A (001)-oriented slab of ordered Mg2In2.5Ga0.5 (film thickness ~14 Å, plane indexed on the ordered lattice, Al replacing the outermost In atoms) was studied in DFT-PBEsol, where its DOS within ~0.2 eV of EF equals 0.412 states/eV per atom.
Within r²SCAN+rVV10, Ca6Te5 (C2/m) is found to have a Ca root mean square displacement (1D RMSD) at 0 K of 0.057 Å and a Te root mean square displacement (1D RMSD) at 0 K of 0.041 Å.
hexagonal LaHBr2 (P6_3/mmc) (T/K = 600) was studied in r²SCAN+rVV10, where its phonon thermal conductivity in the a direction inside one 100 nm grain equals 3.0 W/m·K, its b-axis lattice thermal conductivity of a single 100 nm grain equals 3.0 W/m·K and its lattice contribution to the thermal conductivity along c within one grain of size 100 nm equals 0.40 W/m·K.
tetragonal GaAgI4 (I-4) was studied in DFT (r2SCAN), where its E_f equals -0.52 eV per atom.
Within PET-OMat-S (machine-learned potential), orthorhombic Bi3Ca2 (Immm) (remark: without LO-TO splitting) is found to have a highest Γ-point phonon frequency of 163 1/cm.
Within rVV10, orthorhombic InAl2Co4Ge (Pmmm) is found to have a DOS within ~0.4 eV of EF of 0.529 states/eV per atom, a spin polarization near the Fermi level of 19.40 % and a highest spin moment of any atom of 0.622 μ_B.
the P2_1/c Ag2SiS3(001)/Pm-3m BaSnO3(100) interface was studied in r²SCAN+rVV10 with HSE06 band edges, where its valence band lineup (Ag2SiS3 measured from BaSnO3) equals 1.36 eV and its conduction band lineup (Ag2SiS3 measured from BaSnO3) equals 1.28 eV.
rhombohedral In2LaKCl6 (R3) was studied in DFT-PBEsol, where its directionally averaged hole effective mass (harmonic mean) equals 2.334 m0, its Hill shear modulus equals 3.37 GPa, its Hill-averaged Young's modulus equals 9.33 GPa, its elastic constant C11 equals 24.61 GPa and its elastic constant C12 equals 19.26 GPa.
Within MACE-MPA-0 (machine-learned potential), cubic NbTi (Fd-3m) is found to have a frequency of the lowest Γ-point optical mode (negative values denote imaginary frequencies) of 113.3 1/cm.
monoclinic Sc2At3 (C2/m) was studied in r²SCAN+rVV10 (remark: One compound that might be among its lowest competing phases, Sc12At25 (structure by analogy, space group P-1, with 74 atoms in its primitive cell), went uncalculated, so the energy above the hull may be too low), where its E_hull equals 0.0 meV atom⁻¹.
Mg replacing La (Mg_{La}) in orthorhombic La2SiO4Se (Pbcm) (4d site at (0.38, 0.54, 0.25), at the chemical potential limit giving the lowest defect formation energy) was studied in r²SCAN with HSE06 band edges (remark: further charges may be stable), where its formation energy with the Fermi level at midgap equals 0.25 eV.
triclinic Ni2Mn3SbP6O24 (P1) was studied in r²SCAN+U, where its shear elastic modulus equals 36.6 GPa, its Young modulus equals 101 GPa, its ν equals 0.38, its ρ equals 3.73 g/cc, its incompressibility K equals 132 GPa and its universal elastic anisotropy (AU) equals 3.2.
GdTbO2Br2 (P4mm) was studied in r²SCAN+rVV10 (remark: 4f levels left out), where its calculated Eg (direct) equals 4.48 eV.
tetragonal AlGa4Co (I4/mcm) was studied in DFT (r2SCAN), where its Tc assuming an effective Coulomb repulsion μ* of 0.10 equals 4.6 K and its Tc assuming an effective Coulomb repulsion μ* of 0.16 equals 2.2 K.
Within GLLB-SC, trigonal CdPbSe2 (P3m1) (under an applied pressure of 4 GPa) is found to have a calculated minimum direct energy gap of 2.035 eV.
Fm-3m TiN(100) on Fm-3m ZrN(100) was studied in r²SCAN+rVV10, where its work of separation (WoS) equals 1.24 J m-2, its shortest interatomic distance across the interface equals 2.17 Å and its V_CPD equals 0.654 eV.
Within r²SCAN with HSE06 band edges, Cl replacing O (Cl_{O}) in kotoite (magnesium orthoborate) (site multiplicity 8, Wyckoff letter h, frac. coords 0.2 0.7 0.36) is found to have a zero-phonon line for hole capture in charge state -1 of 4.78 eV, a reorganisation energy λ for hole capture by a centre of charge -1 of 1.99 eV, an average vibrational quantum for hole capture by a center of charge -1 of 114 meV, a lower limit on the Huang–Rhys factor for hole capture by a center of charge -1 of 17.4, a ΔEb (classical, nonradiative hole capture, q = -1) of 0.98 eV and a vertical emission energy for radiative hole capture by the -1 state of 2.79 eV.
Cmcm ScGe2(021) on top of Pnma LaYO3(100) was studied in r²SCAN+rVV10 with HSE06 band edges (remark: this method failed a lab check: a barrier's change between two metals on one substrate), where its electron barrier height equals 3.40 eV and its hole barrier height equals 2.96 eV.
orthorhombic PtCd2O4 (Pbam) was studied in DFT (r2SCAN), where its CBM effective mass equals 0.29 m0.
Rb2Au3 (Immm) was studied in DFT (r2SCAN), where its ρ(300 K) equals 18.0 μΩ cm.
orthorhombic ZnBa2S3 (Pnma) was studied in AMSET without the carriers' screening of phonons (r²SCAN's bands fitted to HSE06's, with spin-orbit coupling), where its polar optical phonon (POP) fraction of intrinsic electron scattering at 600 K equals 99 %, its thermoelectric power factor (PF) anisotropy ratio, best/worst axis, with electron doping optimised for the best axis (AMSET, T = 600 K) equals 7.6, its n-type PF_max at 600 K (AMSET, best axis) equals 6.4 μW/(cm K²), its AMSET n-type conductivity at 600 K for n = 10¹⁹ cm⁻³ equals 13 S/cm and its μe (n = 10¹⁹ cm⁻³, 600 K, AMSET) equals 8 cm2/V·s.
WPt4 (I4/m) was studied in DFT (r2SCAN), where its ρ equals 21.04 g/cc, its E_compound − E_competing phases equals -12 meV atom⁻¹, its cohesive energy per atom equals 6.41 eV per atom and its density of states at the Fermi level equals 0.82 per eV per atom.
Within DFT (r2SCAN), diffusion of interstitial Sb in zinc blende ZnS (singly positive) (remark: this method missed its lab check) is found to have a 3D migration barrier of 0.83 eV.
Within DFT (r2SCAN), orthorhombic PtYbGe (Pnma) is found to have a D(EF) of 0.96 per eV per atom.